Calculated properties

Formula  Space group  Method  Remark  Result
monoclinic CuGeO3  C2/m, #12  rVV10  not the ground state  unit cell volume (20 atoms) 237.5 Å³; volume per atom 11.87 Å³
cubic Zr2Ir6B  Fm-3m, #225  r²SCAN  -  unit-cell volume 526.0 Å³; number of formula units Z 4; volume per atom 14.61 Å³